compound, space group, method, result
Nb3AuZn, P213, DFT (r2SCAN), colour CIELAB (L*) 83; colour CIELAB (a*) 0.00; colour CIELAB (b*) 2; colour CIELAB (C*) 2
La2Pt3AlSn4, P-4m2, DFT (r2SCAN), interband ε2 (0.5 eV) 53; interband ε2 (0.75 eV) 24; interband ε2 (1 eV) 19; interband ε2 (1.25 eV) 19; interband ε2 (1.5 eV) 18; interband ε2 (2 eV) 19